Computed values

According to r²SCAN, Cs₂ZnZr₂F₁₂·6H₂O (space group P2₁/c) has an energy above hull of 0.0 meV/atom, a cohesive energy of 4.30 eV/atom and a density of 3.30 g/cm³.
According to r²SCAN+U, WSnFeO₆ (space group C2/c) has an energy above hull of 100 meV/atom and a density of 7.44 g/cm³.
According to r²SCAN+rVV10, AuRb₅P₂ (space group P6₃/mmc) has an energy above hull of 0.0 meV/atom, a cohesive energy of 2.33 eV/atom, a density of 4.02 g/cm³ and a formation energy with spin-orbit coupling of -0.452 eV/atom.
At the r²SCAN level, HgCa₂Cs₃F₉ (space group P-3m1) shows an energy above hull of 1 meV/atom, a cohesive energy of 4.20 eV/atom, a density of 5.03 g/cm³ and a formation energy with spin-orbit coupling of -3.223 eV/atom.
According to r²SCAN+U, PuCsHBr₆ (space group P1) has an energy above hull of 45 meV/atom and a density of 4.08 g/cm³.
At the r²SCAN+rVV10 level, C₁₀H₂₀I₂N₂O₂Si₂ (space group P2₁/c) shows an energy above hull of 227 meV/atom, a cohesive energy of 4.30 eV/atom, a density of 2.05 g/cm³ and a formation energy with spin-orbit coupling of -0.303 eV/atom.
At the r²SCAN+rVV10 level, RbAsS₃ (space group P2₁) shows an energy above hull of 0.0 meV/atom, a cohesive energy of 3.27 eV/atom and a density of 3.11 g/cm³.
According to r²SCAN+U, Mn₂Mg₁₁O₁₃ (space group Immm) has an energy above hull of 13 meV/atom and a density of 3.90 g/cm³.
According to r²SCAN+U, Sr2Fe2O5 (space group Fmmm) has an energy above hull of 27 meV/atom and a density of 4.94 g/cm³.
At the r²SCAN+rVV10 level, C₈H₁₅NO₆ (space group P2₁) shows an energy above hull of 206 meV/atom, a cohesive energy of 4.44 eV/atom and a density of 1.57 g/cm³.
According to r²SCAN+rVV10, C₁₁H₂₃FeN₂SSi₂ (space group P-1) has an energy above hull of 138 meV/atom, a cohesive energy of 4.34 eV/atom and a density of 1.41 g/cm³.
At the r²SCAN+U level, Ni₂Ge₃O₈ (space group C2/m) shows an energy above hull of 78 meV/atom and a density of 5.79 g/cm³.
According to r²SCAN+U, Ti₃Mn₅Ca₅Sr₃O₂₄ (space group P1) has an energy above hull of 25 meV/atom and a density of 4.81 g/cm³.
According to r²SCAN, MnTl₂Na₂O₆ (space group C2/m) has an energy above hull of 76 meV/atom, a cohesive energy of 3.80 eV/atom, a density of 6.77 g/cm³ and a formation energy with spin-orbit coupling of -1.364 eV/atom.
According to r²SCAN, AlIn₂MnS₆ (space group C2/c) has an energy above hull of 84 meV/atom, a cohesive energy of 3.79 eV/atom and a density of 3.94 g/cm³.
At the r²SCAN level, MnCsIO₆ (space group P312) shows an energy above hull of 0.0 meV/atom, a cohesive energy of 3.71 eV/atom, a density of 4.52 g/cm³ and a formation energy with spin-orbit coupling of -1.230 eV/atom.
According to r²SCAN+U, Fe₂Ca₃Ge₃O₁₂ (space group Ia-3d) has an energy above hull of 0.0 meV/atom and a density of 4.54 g/cm³.
According to r²SCAN+U, NiBi₁₂O₂₀ (space group C2) has an energy above hull of 45 meV/atom, a density of 9.08 g/cm³ and a formation energy with spin-orbit coupling of -1.136 eV/atom.
At the r²SCAN+rVV10 level, K3Y3USe8 (space group R-3m) shows an energy above hull of 9 meV/atom, a cohesive energy of 4.84 eV/atom, a density of 4.55 g/cm³ and a formation energy with spin-orbit coupling of -1.942 eV/atom.
At the r²SCAN+U level, WMnCa₂O₆ (space group P2₁/c) shows an energy above hull of 0.0 meV/atom and a density of 5.72 g/cm³.
According to r²SCAN+rVV10, C₂H₆Ag₂N₁₂ (space group C2/c) has an energy above hull of 296 meV/atom, a cohesive energy of 4.11 eV/atom and a density of 3.10 g/cm³.
According to r²SCAN+rVV10, BaAgAuTe2 (space group Cmme) has an energy above hull of 93 meV/atom, a cohesive energy of 3.66 eV/atom, a density of 7.79 g/cm³ and a formation energy with spin-orbit coupling of -0.799 eV/atom.
According to r²SCAN, RhPb₂F₇ (space group P2₁/c) has an energy above hull of 0.0 meV/atom, a cohesive energy of 4.02 eV/atom, a density of 7.40 g/cm³ and a formation energy with spin-orbit coupling of -2.223 eV/atom.
According to r²SCAN+rVV10, C₁₄H₁₄N₄O₄Zn (space group Cc) has an energy above hull of 191 meV/atom, a cohesive energy of 4.96 eV/atom and a density of 1.63 g/cm³.